Computed values

r2SCAN run on In0.633Bi0.367N (space group P63mc), chemically disordered alloy (remark: The cell didn't keep the structure that is given, since its atoms moved up to 1.6 Å from their sites, so its values are those of a distorted form) finished: avg. interatomic distance for bonded In–N pairs = 2.18 angstrom, avg. interatomic distance for bonded Bi–N pairs = 2.44 angstrom
r2SCAN+rVV10 run on amorphous As5Se51S44 (remark: a learned potential made the glass; this method failed its lab check; its conductivities tend to be low) finished: Allen–Feldman (AF) thermal conductivity at T = 300 K = 0.131 W/mK, coefficient of thermal diffusivity at 300 K = 0.101 mm²/s
PBEsol run on cubic potassium calcium lead iodide K2CaPbI6 (space group Fm-3m), lattice fixed to that of K2CaPbBr6 finished: calculated minimum vertical band gap = 2.966 eV
r2SCAN+rVV10 run on B3N3H6Cl6 (space group Pnma) finished: energy above the hull (EAH) = 16 meV per atom, cohesion energy = 4.05 eV per atom, mass per unit volume = 1.96 g/cm^3; vs experimental value: density 1.87 g/cm³ (single crystal)
B1WC run on trigonal In2Al4P3Sb3 (space group P3m1) finished: calculated minimum vertical band gap = 0.408 eV
r2SCAN run on orthorhombic ZnAs (zinc monoarsenide) (space group Pbca), self-trapped hole (STH) (remark: no self-trapped carrier was found) finished: self-trapping energy = 0.00 eV
HSE06 run on cubic Ge3TaC (space group Pm-3m) finished: density of states within about 0.4 eV of the Fermi energy = 0.590 states/eV per atom, maximum phonon frequency at Γ (simulation cell) = 373.8 cm⁻¹
r2SCAN run on LiCrAl6 (space group P4/mmm) finished: absorptive part of the interband relative permittivity at 0.5 eV = 43, absorptive part of the interband relative permittivity at 0.75 eV = 56, absorptive part of the interband relative permittivity at 1 eV = 48, absorptive part of the interband relative permittivity at 1.25 eV = 58, absorptive part of the interband relative permittivity at 1.5 eV = 52, absorptive part of the interband relative permittivity at 2 eV = 42